Y2RhZn (space group P21/m) | r²SCAN | resistivity times mean free path along worst axis 29.2 ×10⁻¹⁶ Ω m²
monoclinic NbTi$_{2}$C (space group C2/m) | r²SCAN | resistivity times mean free path along worst axis 20.5 ×10⁻¹⁶ Ω m²
orthorhombic Pt$_{3}$Ba$_{2}$Ge$_{5}$ (space group Ibam) | r²SCAN | resistivity times mean free path along worst axis 36.6 ×10⁻¹⁶ Ω m²
rhombohedral La$_{3}$Ba$_{5}$Te$_{8}$ (space group R$\bar{3}$m) | r2SCAN+rVV10 | resistivity times mean free path along worst axis 31.0 ×10⁻¹⁶ Ω m²
SrCaPtGa (space group Amm2) | r²SCAN | resistivity times mean free path along worst axis 44.9 ×10⁻¹⁶ Ω m²
monoclinic AuMg$_{2}$Sr$_{2}$ (space group C2/c) | r²SCAN | resistivity times mean free path along worst axis 28.0 ×10⁻¹⁶ Ω m²
tetragonal ZnCuPd (space group I4mm) | r²SCAN | resistivity times mean free path along worst axis 9.08 ×10⁻¹⁶ Ω m²
Ti5Si (space group P-62m) | r²SCAN | resistivity times mean free path along worst axis 19.7 ×10⁻¹⁶ Ω m²